DFT results

Crystal, Symmetry, System, Theory, Calculated minimum direct band gap [eV]
CsAuTe(001) slab, "Pmma, no. 51", 14.5 Å film, HSE03+SOC, 1.615